[r2SCAN with HSE06 band edges] CdGeAsP (Cc), Li on Cd's site, in the growth that favours it most: ΔE_f(q = 0) with the Fermi energy at the VBM = 0.97 eV, ΔE_f(q = -1) with the Fermi energy at the VBM = 0.98 eV
[r²SCAN] tetragonal YSi3 (I4/mmm), 300 K: median mean free path (MFP) of heat-conducting phonons = 20 nm, v_median of heat-carrying phonons = 3.2 km s⁻¹, κ-weighted median phonon relaxation time = 5.0 ps
[r²SCAN] tetragonal PtNi6Au (P4/mmm), (001) plane strained biaxially by -2.25%, remaining dimensions unchanged: magnetization M = 0.59 μ_B/atom
[r²SCAN] tetragonal PrCoSb2 (P4/nmm): net magnetisation without the 4f contribution = 0.00 μB per formula unit
[r2SCAN+rVV10] orthorhombic ZnAl4S7 (Pmn21): phonon free energy F_ph(50 K) = 50 meV/atom, phonon free energy F_ph(100 K) = 48 meV/atom, phonon free energy F_ph(200 K) = 34 meV/atom, phonon free energy F_ph(298 K) = 12 meV/atom, phonon free energy F_ph(600 K) = -94 meV/atom, phonon free energy F_ph(1000 K) = -293 meV/atom
[r²SCAN] orthorhombic CuTiO3 (Pnma): optical absorption threshold at 10 per micron = 1.591 eV, reflectance at 589 nm = 22.26 %, index of refraction n for 589 nm light = 2.711, 589 nm extinction coefficient = 0.420, index of refraction n for 193 nm light = 2.031, 193 nm extinction coefficient = 1.232
[r2SCAN shifted to the HSE06 gap] monoclinic AgRuO4F (C2/m): zero-frequency electronic refractive index = 3.48, electronic part of the relative permittivity (ε_el) = 12.1, index of refraction n for 589 nm light = 2.90, Δn (long-wavelength limit) = 1.512, birefringence value (Δn) at λ = 589 nm = 1.245, threshold energy for direct absorption of 1 per micrometer = 0.59 eV
[r²SCAN] eta-Hf3N2 (R-3m): mean Bader basin volume V_Bader of Hf = 14.4 Å³, mean Bader basin volume V_Bader of N = 12.1 Å³
[HSE06+D3(BJ)] InAl3Se4 (P63mc), at 1.5 GPa: lowest zone-center optical phonon frequency (negative if imaginary) = 17.74 cm^-1
[r²SCAN] monoclinic CoFe3Te4 (P2/m): theoretical band-gap energy = 0.00 eV
[r2SCAN+rVV10 with HSE06 band edges] Cu2HgSiTe4(001) [I-42m] covered by Ni3P(100) [I-4] (remark: this method failed a lab check: a barrier's change between two metals on one substrate): φ_Bn = 0.195 eV, φ_Bp = 0.498 eV
[PBE0] cubic BeCl2 (P213): static dielectric constant ε_0 = 6.2
[r2SCAN+U] TiTa2O3 (P4/mmm): magnetization M = 0.00 μ_B/atom
[r²SCAN] TiFeNiSn (F-43m): per-atom electron population of the occupied Sn(5s) states = 1.4, E_F-referenced center of mass of the occupied Sn 5s partial DOS = -8.93 eV, per-atom electron population of the occupied Sn(5p) states = 3.3, E_F-referenced center of mass of the occupied Sn 5p partial DOS = -4.09 eV
[r²SCAN] Hf2Rh5Ge (Pbam): imaginary part of the interband dielectric function at 3 eV = 20, imaginary part of the interband dielectric function at 5 eV = 13
[MACE-MPA-0 (machine-learned potential)] orthorhombic Au3Ag (Cmmm): average volume per atom = 18.0 Å³/atom
[r²SCAN] trigonal CaAl2Ge2 (P-3m1): imaginary part of the interband dielectric function at 0.5 eV = 0.57, imaginary part of the interband dielectric function at 0.75 eV = 0.18, imaginary part of the interband dielectric function at 1 eV = 0.39, imaginary part of the interband dielectric function at 1.25 eV = 0.54, imaginary part of the interband dielectric function at 1.5 eV = 1.9, imaginary part of the interband dielectric function at 2 eV = 7.6
[r²SCAN] tetragonal Ca6ZnAl (I4/mmm): density of electronic states at ε_F = 0.70 per eV per atom
[r²SCAN] rhombohedral HgCdF6 (R-3): Hg–F nearest-neighbor distance = 2.08 angstrom, Cd–F nearest-neighbor distance = 2.21 angstrom
[r²SCAN] monoclinic PrCm5N6 (C2/m): nearest-neighbour distance d(Cm–N) = 2.48 angstrom, Pr–N nearest-neighbor distance = 2.57 angstrom
[r²SCAN] Rb4RuO4 (C2/m), 99Ru Mössbauer spectrum: δ(Ru) relative to metallic Ru = 0.39 mm/s, quadrupole coupling eQV_zz at the Ru site = 0.10 mm/s, EFG tensor eigenvalue V_zz for Ru = 1.26 ×10²¹ V/m², (V_xx − V_yy)/V_zz at the Ru site = 0.46
[r²SCAN] YScSe3 (Pnma): maximum phonon wavenumber = 301 cm^-1, frequency of the uppermost LO branch as q → 0 = 301 cm^-1, mean phonon frequency = 148 cm^-1, Θ_D from the first moment of the phonon DOS = 284 K, maximum phonon gap = 0 cm^-1, ZPE = 27.6 meV/atom
[r²SCAN] orthorhombic Ba3CaO4 (Cmmm): density = 5.511 g/cm³, mean nearest-neighbour (NN) spacing = 2.622 angstrom, lattice parameter along the a axis = 7.616 angstrom, lattice parameter b = 10.73 angstrom, c = 3.805 angstrom, mean Ba-site bond distance (CN = 6) = 2.726 angstrom
[r2SCAN+U] orthorhombic CuAl2O4 (010) (Imma) (remark: perhaps lowered by a distortion): surface energy σ = 1.99 J m⁻²
[r2SCAN with HSE06 band edges] triclinic YAg2GaS4 (P1), missing Ag atom, Wyckoff position 1a (0.22, 0.94, 0.44) (remark: further charges may be stable): number of unpaired electrons per defect of charge 0 = 1, number of unpaired electrons per defect of charge -1 = 0.00
[PBEsol] tetragonal Li2BeZnSb2 (P-4m2) (remark: without LO-TO splitting): ω_max(Γ) = 416 cm^-1
[HSE06] wurtzite-derived Mg2SbN3 (100) (Cmc21), 15.4 Å thick layer: surface energy σ = 1.34 J m⁻²
[r2SCAN + SOC] tetragonal SrLaMgNbO6 (I-4), electrons in the conduction band: 600 K Seebeck coefficient when doped to 1e+18 carriers per cubic centimeter = -774 μV K⁻¹, 600 K Seebeck coefficient when doped to 1e+19 carriers per cubic centimeter = -576 μV K⁻¹, 600 K Seebeck coefficient when doped to 1e+20 carriers per cubic centimeter = -379 μV K⁻¹, 600 K Seebeck coefficient when doped to 1e+21 carriers per cubic centimeter = -189 μV K⁻¹
[r²SCAN] Zr2Pt5Si3 (Cmc21): density of states at the Fermi level with spin-orbit coupling = 0.35 per eV per atom, atomization energy per atom with SOC = 6.07 eV/atom
[r2SCAN+rVV10 shifted to the HSE06 gap] monoclinic C4H2KN5O6 (P21/c): real part of the refractive index for E ∥ b at 589 nm = 1.85, 589 nm refractive index for polarization 38° off the c-axis = 2.03, refractive index for 589 nm light polarised at an angle of 45° to the a-axis = 2.21
[PBE] full-Heusler Co2FeSi: magnetization M = 1.37 μ_B/atom; vs measured: saturation moment per atom 1.49 μB
[r2SCAN with HSE06 band edges] HfZrO4 (Cmmm), interstitial H, Δμ at the growth limit of lowest defect ΔH_f (remark: further charges may be stable): formation energy with the Fermi level at midgap = 0.71 eV